DFT results

Compound & Space group & System & Theory & Remark & top zone-centre optical mode [cm⁻¹] \\
\hline
K2SbCO7P & P2_1/m, monoclinic & - & DFT-r2SCAN & without LO-TO splitting & 1679 \\
Cd3STe2 & Imm2 & -3% biaxial strain in the (001) plane, other dimensions held & DFT-r2SCAN & without LO-TO splitting & 284 \\
stannite-type CdCu2SiTe4 & - & biaxially strained by +1.5% in the (001) plane, cell otherwise fixed & DFT-PBEsol & without LO-TO splitting & 335 \\
V2Ba2Se2OF2 & I4/mmm, tetragonal & uniaxial [100] strain of +1.5%, laterally clamped & SevenNet-0 (machine-learned potential) & not the ground state; without LO-TO splitting & 229 \\
Sr2BaTe3 & P-3m1, trigonal & - & r2SCAN+rVV10 & without LO-TO splitting & 153 \\
SnCdF6 & Fm-3m, cubic & same cell size and shape as CaSnF6 & PBEsol+D3(BJ)-ATM & without LO-TO splitting & 606 \\
K2CuSO4Cl2 & Pnma, orthorhombic & - & DFT-r2SCAN & without LO-TO splitting & 1198 \\
C4Te6 & P2_1/c, monoclinic & - & rVV10 & without LO-TO splitting & 1379 \\
lanthanum lutetium oxide (LaLuO3) & Pnma, orthorhombic & - & HSEsol & without LO-TO splitting & 647 \\
Cu2CaCs2S4 & C2/m, monoclinic & - & DFT-PBEsol & without LO-TO splitting & 290 \\
Ni2PtSi & I-4m2, tetragonal & - & MACE-MPA-0 (machine-learned potential) & without LO-TO splitting & 264 \\
WIn6O12 & R-3, rhombohedral & - & DFT-HSE06 & without LO-TO splitting & 839 \\
GdCsSiS4 & P2_12_12_1, orthorhombic & - & r2SCAN+rVV10 & without LO-TO splitting & 569 \\
LaScNi2Sn2 & P-3m1 & +2.25% shear strain between [11-20] and [0001] & DFT-r2SCAN & without LO-TO splitting & 233 \\
Al4Ni3Rh & P4/mmm, tetragonal & - & DFT-HSE06 & without LO-TO splitting & 400 \\
WTa4 & R-3m, rhombohedral & -4.5% strain applied along the [11-20] axis & DFT-r2SCAN & without LO-TO splitting & 182 \\